formula & space group & theory & phonon entropy at 50 K [J/(mol K)] & phonon entropy at 100 K [J/(mol K)] & phonon entropy at 200 K [J/(mol K)] & phonon entropy at 298 K [J/(mol K)] & phonon entropy at 600 K [J/(mol K)] & phonon entropy at 1000 K [J/(mol K)] \\
\hline
Hg$_2$MgS$_3$ & Imm2, orthorhombic & r²SCAN+rVV10 & 54.6 & 102.0 & 176.4 & 229.2 & 328.8 & 404.4 \\
Ca$_2$Mn$_3$O$_8$ & C2/m, monoclinic & r²SCAN+U & 6 & 32 & 116 & 198 & 387 & 543 \\